Computed values

| compound | space group | theory | result |
|---|---|---|---|
| Sc3GeTe2(010) surface | Immm | r2SCAN+rVV10 | surface energy 0.73 J/m² |
| Zr3Co6AlIn2 | Immm | HSE06 | calculated band gap 0.00 eV |
| RaEuCl4 | P4/mmm | r2SCAN+rVV10 | nearest neighbours (Eu–Cl) 3.04 Å; nearest neighbours (Ra–Cl) 3.19 Å |
| Mg4In5Bi2 | P-1 | r2SCAN | states at Fermi level with spin-orbit coupling 0.40 per eV per atom |